According to r²SCAN+rVV10, LaBa2TlSe4 in P2/m has a field gradient Vzz (Tl) of 2.36 ×10²¹ V/m², a field gradient's asymmetry (Tl) of 0.99, a field gradient Vzz (La) of -7.07 ×10²¹ V/m², a field gradient's asymmetry (La) of 0.55, a quadrupole coupling size (La) of 35.2 MHz and a highest NQR line (La) of 7.31 MHz.

According to r²SCAN+rVV10, MgRu2O8 in P1 has a field gradient Vzz (Mg) of -0.97 ×10²¹ V/m², a field gradient's asymmetry (Mg) of 0.98, a quadrupole coupling size (Mg) of 4.66 MHz and a highest NQR line (Mg) of 1.24 MHz.

At the DFT-r2SCAN level, VTiCAs in P-6m2 shows a field gradient Vzz (Ti) of 0.74 ×10²¹ V/m², a field gradient's asymmetry (Ti) of 0.00, a quadrupole coupling size (Ti) of 4.44 MHz, a highest NQR line (Ti) of 0.952 MHz, a field gradient Vzz (V) of -0.44 ×10²¹ V/m² and a field gradient's asymmetry (V) of 0.00.

According to DFT-r2SCAN, AgCs5F6 in C2/m has a field gradient Vzz (Ag) of -14.0 ×10²¹ V/m² and a field gradient's asymmetry (Ag) of 0.04.

According to r²SCAN+rVV10, PuHgRbSe3 in Cmcm has a field gradient Vzz (Rb) of 0.91 ×10²¹ V/m², a quadrupole coupling size (Rb) of 2.93 MHz and a highest NQR line (Rb) of 1.50 MHz.

At the r²SCAN+rVV10 level, C14H12Cl2Cu2N6 in C2/c shows a field gradient Vzz (Cu) of 6.63 ×10²¹ V/m², a field gradient's asymmetry (Cu) of 0.30, a quadrupole coupling size (Cu) of 35.3 MHz, a highest NQR line (Cu) of 17.9 MHz, a field gradient Vzz (Cl) of -6.55 ×10²¹ V/m² and a field gradient's asymmetry (Cl) of 0.10.

At the r²SCAN+rVV10 level, BaAs2Se4 in Cc shows a field gradient Vzz (Ba) of -7.58 ×10²¹ V/m², a field gradient's asymmetry (Ba) of 0.48, a quadrupole coupling size (Ba) of 43.3 MHz and a highest NQR line (Ba) of 22.5 MHz.

According to DFT-r2SCAN, Y4Pd3Sn in Pmm2 has a field gradient Vzz (Sn) of 2.67 ×10²¹ V/m² and a field gradient's asymmetry (Sn) of 0.37.

According to DFT-r2SCAN, Pt2ZrMgSr in I-4m2 has a field gradient Vzz (Sr) of 4.52 ×10²¹ V/m², a field gradient's asymmetry (Sr) of 0.00, a quadrupole coupling size (Sr) of 33.3 MHz, a highest NQR line (Sr) of 5.55 MHz, a field gradient Vzz (Mg) of 0.97 ×10²¹ V/m² and a field gradient's asymmetry (Mg) of 0.00.

According to DFT-r2SCAN, Zr5Ga2Si2 in Cmce has a field gradient Vzz (Ga) of 7.30 ×10²¹ V/m², a field gradient's asymmetry (Ga) of 0.15, a quadrupole coupling size (Ga) of 30.2 MHz, a highest NQR line (Ga) of 15.1 MHz, a field gradient Vzz (Si) of 1.98 ×10²¹ V/m² and a field gradient's asymmetry (Si) of 0.12.

According to r²SCAN+rVV10, AgSb2Te3 in Immm has a field gradient Vzz (Ag) of -0.99 ×10²¹ V/m², a field gradient's asymmetry (Ag) of 0.67, a field gradient Vzz (Sb) of -14.7 ×10²¹ V/m², a field gradient's asymmetry (Sb) of 0.02, a quadrupole coupling size (Sb) of 193 MHz and a highest NQR line (Sb) of 58.0 MHz.